Computed values

| Compound | Space group | Theory | Remark | Result |
|---|---|---|---|---|
| K$_{2}$Sn$_{2}$Se$_{5}$S | No. 1 | DFT-PBEsol | doubtful | ε$_{∞}$ (isotropic average) 6.830; mean long-wavelength refractive index 2.613 |
| SrAgSi$_{3}$ | No. 107 | DFT-r2SCAN | - | average partial charge on strontium by Bader partitioning 1.41 e; average partial charge on silver by Bader partitioning -0.64 e; average partial charge on silicon by Bader partitioning -0.26 e |
| YScZr2N4 | Imma | DFT-r2SCAN | metallic, and in good metals electrons carry most of the heat | B/G 1.38; longitudinal sound velocity 8.45 km/s; speed of sound (transverse waves) 5.13 km/s; mean acoustic wave velocity 5.67 km/s; characteristic Debye temperature Θ 728 K; κ$_{ph}$,min 1.9 W/m-K |
| NaSm$_{3}$GeS$_{7}$ | No. 173 | DFT-r2SCAN | - | atomic volume 21.6 A^3/atom |